Within rVV10+U, cubic LaFeO<sub>3</sub> is found to have a frequency of the lowest Γ-point optical mode (negative values denote imaginary frequencies) of -69.90 1/cm.